Computed values

1. HfZr2N4 (space group Cmcm), interstitial Mg: r2SCAN lattice volume expansion due to a single magnesium interstitial 11.4 Å^3, Δμ_tot of the cell upon incorporation of a single Mg atom 0.00 μ_B